Computed values

Within DFT-r2SCAN, MoCu [P4/mmm] is found to have a cell volume V (Z = 1) of 27.24 Å³ and a volume per atom of 13.62 Å³.

La₂YLuO₆ [Pm] was studied in SevenNet-0 (machine-learned potential), where its cell volume V (10 atoms) equals 155.4 Å³.

Mg₂AgAu [P4/mmm] was studied in PET-OMAD-S (machine-learned potential), where its cell volume V equals 69.62 Å³ and its number of atoms in the cell equals 4.

Within DFT-PBEsol, V2MoO8 [Cmm2] is found to have a cell volume V of 284.5 Å³ and a number of formula units Z of 2.

Nb₄NiGe [P4/mcc] was studied in DFT-r2SCAN, where its cell volume V equals 196.0 Å³ and its number of formula units Z equals 2.

Within DFT-r2SCAN, AgInF4 [P21/c] is found to have a cell volume V of 175.8 Å³ and a number of formula units Z of 2.

Be₂Si₂As₃P [Pm] was studied in SevenNet-0 (machine-learned potential), where its cell volume V equals 148.9 Å³, its number of atoms in the cell equals 8 and its volume per atom equals 18.61 Å³.

Ni₄SiGe [Pmn2₁] was studied in DFT-PBEsol, where its cell volume V equals 132.6 Å³ and its number of atoms in the cell equals 12.

K2Al2SeS3 [Cm] was studied in PET-OMAD-S+D3(BJ) (machine-learned potential), where its cell volume V (16 atoms) equals 321.0 Å³.

InSnBr₃ [R3c] was studied in DFT-HSE06, where its cell volume V (hexagonal axes, 30 atoms) equals 1240 Å³.

Within DFT-r2SCAN, CaAl₄ [I4/mmm] is found to have a cell volume V of 210.4 Å³, a number of atoms in the cell of 10 and a volume per atom of 21.04 Å³.

Within DFT-PBE, PtPb4 [P4/nbm] is found to have a cell volume V of 288.6 Å³ and a number of atoms in the cell of 10.

GaAlPBi [P3m1] was studied in DFT-PBEsol, where its cell volume V (4 atoms) equals 101.7 Å³.

Within DFT-r2SCAN, BSiSbN₄ [R3] is found to have a cell volume V (hexagonal axes, 21 atoms) of 305.8 Å³.

ZrPd2Pt [P4/mmm] was studied in DFT-r2SCAN, where its cell volume V equals 64.28 Å³ and its number of formula units Z equals 1.

Within MS1, AgSF₆ [Fm-3m] is found to have a cell volume V of 548.6 Å³ and a number of formula units Z of 4.

Li₂HgSiSe₂Te₂ [Fmm2] was studied in DFT-r2SCAN, where its cell volume V (32 atoms) equals 872.8 Å³ and its volume per atom equals 27.28 Å³.

W₃TaSi₈ [Cmmm] was studied in DFT-r2SCAN, where its cell volume V equals 328.3 Å³ and its number of atoms in the cell equals 24.

Zr₆C₂N₃O [C2/m] was studied in DFT-r2SCAN, where its cell volume V (Z = 2) equals 298.4 Å³ and its volume per atom equals 12.43 Å³.

Within DFT-r2SCAN, CoTi₃S₆ [P-31c] is found to have a cell volume V of 342.4 Å³ and a number of formula units Z of 2.

Within DFT-r2SCAN, CaLa₂Ni₉ [R3m] is found to have a cell volume V (hexagonal axes, Z = 3) of 531.4 Å³.

rock-salt RbCl was studied in DFT (LDA), where its cell volume V (Z = 4) equals 259.4 Å³ and its volume per atom equals 32.42 Å³.

Within r²SCAN+rVV10, CuCrP₂S₆ [P2₁/c] is found to have a cell volume V of 787.2 Å³, a number of formula units Z of 4 and a volume per atom of 19.68 Å³.

Within r²SCAN+rVV10, Cs₂SrMgAs₂ [P-4m2] is found to have a cell volume V (6 atoms) of 211.8 Å³.